I-42d AgAlSe2(110) on I-42d AgGaSe2(110), fit 3 was studied in r2SCAN+rVV10 with HSE06 band edges (remark: this method missed its lab check), where its valence band offset of the film with respect to the substrate equals -0.34 eV and its conduction band offset of the film with respect to the substrate equals 0.58 eV.
tetragonal Br4I2Rb2W (I4/mmm, #139) was studied in r2SCAN+U+rVV10, where its E_hull equals 7 meV per atom and its crystallographic density Dx equals 4.88 g/cc.